We ran PET-OMat-S (machine-learned potential) on CaPb3Ge2O8 (space group C2) and found that its unit cell volume is 453.7 Å³, its number of atoms in the cell is 28 and its volume per atom is 16.21 Å³. When rhodium diarsenide (RhAs2) (space group No. 205) is calculated with r²SCAN, the unit cell volume (12 atoms) is 211.2 Å³. We ran HSE06+D3(BJ) on GaSH (space group P1) and found that its unit cell volume (6 atoms) is 110.0 Å³. When Mg2ScNbO6 (space group No. 225) is calculated with LAK, the unit cell volume is 519.2 Å³ and the number of atoms in the cell is 40. We ran r2SCAN+U on Nb2V4O9 (space group No. 158) and found that its unit cell volume is 330.0 Å³, its number of atoms in the cell is 30 and its volume per atom is 11.00 Å³. When Zr4FeSi (space group No. 124) is calculated with r²SCAN, the unit cell volume (Z = 2) is 231.8 Å³. When Y4SnAsS2 (space group No. 10) is calculated with r²SCAN, the unit cell volume (Z = 1) is 195.2 Å³ and the volume per atom is 24.39 Å³. When Ti2Ta2C2Sb (space group No. 194) is calculated with r²SCAN, the unit cell volume (14 atoms) is 200.2 Å³ and the volume per atom is 14.30 Å³. We ran r²SCAN on LiPt2Ag2 (space group No. 194) and found that its unit cell volume is 153.0 Å³ and its number of formula units Z is 2. When Ir2ZrIn (space group No. 139) is calculated with r²SCAN, the unit cell volume (Z = 2) is 136.7 Å³ and the volume per atom is 17.09 Å³. We ran PET-OMAD-S (machine-learned potential) on IrPt (space group No. 221) and found that its unit cell volume (Z = 1) is 29.70 Å³. When Pt2SnSi2 (space group No. 194) is calculated with r2SCAN+SOC, the unit cell volume is 175.7 Å³ and the number of formula units Z is 2. We ran PBEsol on NbTiC2 (space group No. 59) and found that its unit cell volume is 83.82 Å³, its number of formula units Z is 2 and its volume per atom is 10.48 Å³. When RhIrAl2 (space group No. 225) is calculated with PET-OMat-S (machine-learned potential), the unit cell volume (Z = 4) is 217.9 Å³. When RbAgO (space group I4/mmm) is calculated with PBE, the unit cell volume is 614.8 Å³ and the number of atoms in the cell is 24. We ran r²SCAN on barium triselenide (BaSe3) (space group No. 113) and found that its unit cell volume (8 atoms) is 232.0 Å³ and its volume per atom is 29.00 Å³. When SnMgS2 (space group I-42d) is calculated with HSE06, the unit cell volume is 444.4 Å³ and the number of formula units Z is 4. When YbTl3 (space group No. 221) is calculated with r²SCAN, the unit cell volume (4 atoms) is 108.2 Å³ and the volume per atom is 27.06 Å³. We ran LAK on omeiite (OsAs2) (space group No. 58) and found that its unit cell volume is 105.5 Å³ and its number of atoms in the cell is 6. When LaSH (space group No. 187) is calculated with HISS, the unit cell volume is 54.59 Å³ and the number of formula units Z is 1. When CuZnBi (space group No. 63) is calculated with r2SCAN+rVV10, the unit cell volume is 240.4 Å³ and the number of atoms in the cell is 12. We ran PET-MAD-S 1.6 (machine-learned potential) on GaAl (space group No. 39) and found that its unit cell volume (8 atoms) is 155.5 Å³. We ran HSE06 on Li2Ag4Be3Ge3S12 (space group No. 7) and found that its unit cell volume (48 atoms) is 937.4 Å³ and its volume per atom is 19.53 Å³. We ran BEEF-vdW on cubic Laves phase lanthanum dialuminide (space group No. 227) and found that its unit cell volume is 538.8 Å³, its number of formula units Z is 8 and its volume per atom is 22.45 Å³.